First-principles data

| Crystal | Symmetry | Functional | Result |
|---|---|---|---|
| TlCoUSe₃ | #63 | r2SCAN+rVV10 | cell volume 619.7 Å³; number of atoms in the cell 24; volume per atom 25.82 Å³ |
| As₂Sb₂Te₂Se | #11 | r2SCAN+rVV10 | cell volume (Z = 2) 388.9 Å³ |
| Mg2GeSe4 | Fd-3m | DFT (r2SCAN) | cell volume (56 atoms) 1288 Å³ |
| AuHg₃ | #223 | PET-OMat-S (machine-learned potential) | cell volume (Z = 2) 185.1 Å³ |